First-principles data

Within DFT-r2SCAN, Ce₂N₄Pu (Pbam, orthorhombic) is found to have a cell volume (14 atoms) of 212.4 Å³.
P₂PdRhSr (I4̄m2, tetragonal) was studied in DFT-PBEsol, where its cell volume V (Z = 2) equals 166.0 Å³.
Within DFT-r2SCAN, Al₅O₁₂Sc₃ (Ia3̄d, cubic) is found to have a cell volume V (Z = 8) of 1590 Å³.
Within r2SCANh, O₇Sc₂Ti₂ (C2/m, monoclinic) is found to have a volume of the conventional unit cell (Z = 2) of 286.0 Å³.
GeO₄Sn (I4₁md, tetragonal) was studied in rigid-ion Morse (force field), where its unit cell volume equals 256.5 Å³ and its number of formula units Z equals 4.
Within DFT-PBEsol, CoPd (P6̄m2, hexagonal) is found to have a volume of the unit cell of 25.65 Å³ and a number of formula units Z of 1.
Within MACE-MPA-0 (machine-learned potential), Hg3Se2Te (P31m) is found to have a conventional cell volume (12 atoms) of 396.6 Å³ and a volume per atom of 33.05 Å³.
In (Im-3m) was studied in DFT-r2SCAN, where its unit cell volume equals 53.29 Å³, its number of atoms in the cell equals 2 and its volume per atom equals 26.65 Å³.
CaCu₂Si (Pnma, orthorhombic) was studied in DFT-r2SCAN, where its unit-cell volume (Z = 4) equals 264.5 Å³.
Cs2KScF6 (Fm-3m) was studied in DFT-r2SCAN, where its unit cell volume (Z = 4) equals 772.4 Å³.
Within GFN1-xTB (tight binding), SnSi3GeC3 (Cm) is found to have a volume of the unit cell (16 atoms) of 232.4 Å³ and a volume per atom of 14.53 Å³.
LaCuSnS3 (P21/m) was studied in DFT-r2SCAN (remark: doubtful: it relaxed to a cell whose proportions differ from the given one's by over 8%), where its cell volume V equals 297.3 Å³, its number of formula units Z equals 2 and its volume per atom equals 24.78 Å³.
Ba₃NiO₉Sb₂ (P6₃mc, hexagonal) was studied in DFT-HSE06, where its conventional cell volume equals 416.1 Å³ and its number of atoms in the cell equals 30.
Within r2SCAN+U, NaNiF4 (C2) is found to have a volume of the conventional unit cell (Z = 6) of 445.7 Å³.
Within r2SCAN+U, Ag4Cu3F10 (Immm) is found to have a conventional cell volume of 441.7 Å³, a number of atoms in the cell of 34 and a volume per atom of 12.99 Å³.
Within DFT-PBEsol, NaAgSe (P4/nmm) is found to have a conventional cell volume of 127.0 Å³ and a number of atoms in the cell of 6.
As₂SeTeZr₂ (Imm2, orthorhombic) was studied in DFT-HSE06, where its unit cell volume equals 257.2 Å³, its number of formula units Z equals 2 and its volume per atom equals 21.43 Å³.
AlAs₃In₂ (Imm2, orthorhombic) was studied in revPBE, where its unit cell volume equals 338.6 Å³ and its number of formula units Z equals 2.
sinoite (N₂OSi₂) was studied in MACE-MPA-0 (machine-learned potential), where its volume of the conventional unit cell (Z = 4) equals 243.9 Å³.
CdCl₆RhTl (P312, trigonal) was studied in DFT-HSE06, where its cell volume (9 atoms) equals 263.7 Å³ and its volume per atom equals 29.30 Å³.
Within DFT-r2SCAN, As₂MoNbS₄ (P1̄, triclinic) is found to have a volume of the unit cell (64 atoms) of 1353 Å³.
Within DFT-PBEsol, CFKO₃Sr (P6̄m2, hexagonal) is found to have a volume of the conventional unit cell (7 atoms) of 111.0 Å³ and a volume per atom of 15.85 Å³.
Within r2SCAN+D3(BJ), C₆H₁₇AsN₂O₅ (P1̄, triclinic) (remark: doubtful: the cell isn't fully relaxed) is found to have a volume of the conventional unit cell (Z = 2) of 500.4 Å³.
Mg₄O₈SiTi (P3m1, trigonal) was studied in revPBE, where its cell volume (Z = 1) equals 163.2 Å³.